First-principles data

When monoclinic In3BN2P2 in Pm is calculated with PET-OMat-S (machine-learned potential), the unit cell volume is 137.7 Å³ and the number of atoms in the cell is 8.